Ba4Sn3O10 (Cmce); r2SCAN; strongest infrared line 354 cm-1; strongest infrared line's intensity 940 km/mol; total infrared intensity 11143 km/mol; highest polar longitudinal frequency 791 cm-1
Mg2Nb3O8 (C2/m); PBEsol; volume 11.7 Å³/atom
Tl2Te2O7 (Imma); HSE06; computed least direct gap 0.91 eV
In5NP2As2 (R3m), at a pressure of 1 GPa; r2SCAN; lowest optical phonon at the zone centre (negative if imaginary) 32.43 cm⁻¹
CoCu8 (I4/mmm); LDA; density of states within about 0.2 eV of the Fermi level 0.731 states/eV per atom; spin polarisation near the Fermi level -56.37 %; largest spin moment on one atom 1.071 μB
Mn2Co21B6 (Fm-3m), substitutional zinc on the cobalt site (3-fold site), 1 of 21 replaced; HSE06; largest spin moment on one atom 4.016 μB
Ni2Au2In5Bi (P3m1); HSE12s+SOC; computed band gap 0.00 eV
KAg2PS4 (I-42m), p-type transport; r²SCAN with spin–orbit coupling; Seebeck coefficient at 300 K (doping 1e+18 per cm³) 425 μV/K; Seebeck coefficient at 300 K (doping 1e+19 per cm³) 233 μV/K; Seebeck coefficient at 300 K (doping 1e+20 per cm³) 87 μV/K; Seebeck coefficient at 300 K (doping 1e+21 per cm³) 57 μV/K
Ge2PN3 (P21); revTPSS; hole mass (harmonic mean over directions) 0.549 m_e; median energy of the optical transitions 4.479 eV
HfZr4N5 (I4/m); r²SCAN with the coupling to phonons; Sommerfeld coefficient γ in r2SCAN 13.94 mJ/(mol K²)
Ca3Si2As4 (C2/c); r2SCAN; highest phonon frequency 494 cm-1; mean phonon frequency 194 cm-1; Debye temperature of the mean phonon frequency 372 K; widest phonon gap 69 cm-1; zero point energy 36.1 meV/atom; isochoric specific heat at 298 K 0.432 J/(g K)
YAg4Al8 (I4/mmm); r2SCAN; states at the Fermi level 0.26 per eV per atom